First-principles data

Within MACE-MPA-0 (machine-learned potential), BaSc₂S₂Se₂ [No. 66] is found to have a ΔHf of -1.79 eV/atom.
NaNbO₃ [No. 62] was studied in DFT-r2SCAN, where its effective mass of electrons equals 0.54 m_0.
Within DFT-PBEsol, Al₂NiSi [No. 194] (remark: doubtful: the cell is unstable against strain in DFT) is found to have an elastic tensor component C11 of 117.4 GPa, an elastic tensor component C12 of 173.9 GPa, an elastic tensor component C13 of 71.08 GPa, an elastic tensor component C33 of 204.6 GPa and an elastic tensor component C44 of 30.26 GPa.
2H-WS₂ [No. 194] was studied in GFN1-xTB (tight binding) (remark: doubtful: it relaxed to a cell whose proportions differ from the given one's by over 8%), where its effective mass of electrons equals 0.86 m_0.